Simulation summary

hexagonal Mn<sub>4</sub>C<sub>2</sub>PSe in #187
functional: BEEF-vdW
volume of the conventional unit cell: 90.42 Å³
number of atoms in the cell: 8

BaHfSiO5 in C2/c, No. 15
functional: SevenNet-0+D3(BJ) (machine-learned potential)
unit cell volume: 456.7 Å³
number of atoms in the cell: 32

rock-salt BaTe in Fm-3m
functional: PBEsol
volume of the conventional unit cell: 337.1 Å³
number of atoms in the cell: 8

monoclinic NiAl<sub>2</sub>In in #10
functional: vdW-DF-cx
volume of the conventional unit cell (8 atoms): 132.8 Å³

tetragonal Lu<sub>2</sub>CuO<sub>4</sub> in #139
functional: SevenNet-l3i5 (machine-learned potential)
conventional cell volume (14 atoms): 165.4 Å³

orthorhombic Fe<sub>2</sub>Pt<sub>3</sub>Ni<sub>3</sub> in #25
functional: PBE
volume of the unit cell: 105.5 Å³
number of atoms in the cell: 8

tetragonal HgZnTe<sub>2</sub> in #115
functional: r2SCAN
conventional cell volume: 255.1 Å³
number of atoms in the cell: 8
volume per atom: 31.88 Å³

monoclinic CuGaW<sub>2</sub>O<sub>8</sub> in #3
functional: PBEsol
cell volume V: 127.6 Å³
number of formula units Z: 1
volume per atom: 10.63 Å³

BaTh2S4 in Cmcm, No. 63
functional: r2SCAN
unit cell volume (28 atoms): 777.6 Å³

Li2BaSiTe4 in I-42m
functional: r2SCAN+rVV10
cell volume V (Z = 2): 499.4 Å³

trigonal Ag<sub>2</sub>RhIrS<sub>4</sub> in #164
functional: HSE06
unit cell volume (Z = 1): 156.0 Å³
volume per atom: 19.50 Å³

rhombohedral InAl<sub>4</sub>N<sub>2</sub>Sb<sub>3</sub> in #160
functional: PBEsol
cell volume (hexagonal axes, Z = 3): 651.8 Å³

orthorhombic TiWAs<sub>2</sub> in #44
functional: r2SCAN
conventional cell volume (Z = 2): 131.1 Å³

rhombohedral Mg<sub>2</sub>CdZn<sub>2</sub>Te<sub>5</sub> in #160
functional: MS0
cell volume (hexagonal axes): 955.2 Å³
number of formula units Z: 3

Ba2SrW2O9 in P-1
functional: PBEsol
cell volume V: 440.7 Å³
number of formula units Z: 2

triclinic Sr<sub>3</sub>Ga<sub>4</sub>O<sub>9</sub> in #2
functional: r2SCAN
cell volume V (Z = 2): 484.5 Å³

Mo5W4Al in P4/mmm
functional: r2SCAN+D3(BJ)-ATM
unit cell volume: 155.5 Å³
number of formula units Z: 1
volume per atom: 15.55 Å³

hexagonal TiAg<sub>3</sub> in #194
functional: r2SCAN
remark: doubtful
unit cell volume (Z = 2): 138.2 Å³

orthorhombic MgAu<sub>3</sub>B in #38
functional: PBEsol
unit cell volume: 162.2 Å³
number of formula units Z: 2
volume per atom: 16.22 Å³

orthorhombic NiCu<sub>3</sub>Al<sub>2</sub> in #65
functional: HSE06
cell volume V (12 atoms): 148.6 Å³

orthorhombic Ti<sub>4</sub>Ni<sub>2</sub>P<sub>3</sub> in #38
functional: PBEsol
unit-cell volume: 230.6 Å³
number of formula units Z: 2

orthorhombic La<sub>3</sub>FeO<sub>6</sub> in #36
functional: r2SCAN
unit cell volume: 632.3 Å³
number of atoms in the cell: 40
volume per atom: 15.81 Å³

Ba2BiTaO6 in C2/m
functional: r2SCAN
unit cell volume: 316.1 Å³
number of formula units Z: 2

monoclinic Cs<sub>3</sub>KAu<sub>2</sub>AsP in #6
functional: PET-OMat-S (machine-learned potential)
cell volume (8 atoms): 290.2 Å³

orthorhombic Zr<sub>3</sub>SiO<sub>8</sub> in #25
functional: PBEsol
conventional cell volume (12 atoms): 129.4 Å³

cubic Au<sub>32</sub>TeS<sub>15</sub> in #215
functional: B3LYP
unit-cell volume: 1289 Å³
number of formula units Z: 1

trigonal K<sub>2</sub>CuIrH<sub>6</sub> in #164
functional: PBEsol+SOC
cell volume: 136.2 Å³
number of atoms in the cell: 10
volume per atom: 13.62 Å³

tetragonal beryllium tungstate in #141
functional: r2SCAN
unit cell volume (Z = 4): 215.5 Å³
volume per atom: 8.980 Å³

orthorhombic GeN in #58
functional: HSE06
unit-cell volume (Z = 4): 116.3 Å³

orthorhombic Ca<sub>2</sub>BiTaO<sub>6</sub> in #25
functional: r2SCAN+rVV10
cell volume V (10 atoms): 161.5 Å³

tetragonal LiNi<sub>2</sub>Pd<sub>9</sub>Te<sub>2</sub> in #123
functional: r2SCAN
conventional cell volume (14 atoms): 226.9 Å³

monoclinic WMoS<sub>3</sub>Se in #6
functional: MACE-MPA-0+D3(BJ) (machine-learned potential)
unit cell volume (6 atoms): 110.4 Å³
volume per atom: 18.39 Å³